Calculated properties

Crystal; Symmetry; Theory; Result
MgSnTe; F-43m; PET-MAD-S 1.6 (machine-learned potential); "cell volume V 381.5 Å³; number of formula units Z 4"
monoclinic MgCr5Te3Se5; Cm, monoclinic; DFT (r2SCAN); "unit-cell volume 629.9 Å³; number of atoms in the cell 28; volume per atom 22.50 Å³"
Ruddlesden-Popper strontium orthotitanate; I4/mmm, tetragonal; rigid-ion Morse (force field); "unit cell volume 193.8 Å³; number of formula units Z 2"
orthorhombic AuMg3Zn2; Amm2, orthorhombic; SOGGA; "unit-cell volume 203.2 Å³; number of formula units Z 2"
monoclinic InGaNb2O8; P2, monoclinic; OFR2; "unit cell volume 135.9 Å³; number of formula units Z 1"
monoclinic Hf2Zr2GaSi; C2, monoclinic; OFR2; "conventional cell volume 229.1 Å³; number of atoms in the cell 12"
Y3ScPt4Ag4; Cm; DFT (r2SCAN); "cell volume V 475.6 Å³; number of atoms in the cell 24"
Hf2VNbN4; P-6m2; DFT (r2SCAN); "unit-cell volume (Z = 1) 84.64 Å³; volume per atom 10.58 Å³"
La5Y6Sc; C2/m; DFT (r2SCAN); "volume of the conventional unit cell 833.5 Å³; number of atoms in the cell 24"
orthorhombic Ag2InAlSe4; Ama2, orthorhombic; MACE-MPA-0 (machine-learned potential); "unit-cell volume 870.8 Å³; number of formula units Z 4; volume per atom 27.21 Å³"
tetragonal AgAlPbTe4; I-4, tetragonal; MACE-MPA-0 (machine-learned potential); "unit cell volume 498.0 Å³; number of formula units Z 2; volume per atom 35.57 Å³"
monoclinic Sn2SiS4; Cm, monoclinic; r²SCAN+rVV10; "unit cell volume (14 atoms) 341.6 Å³; volume per atom 24.40 Å³"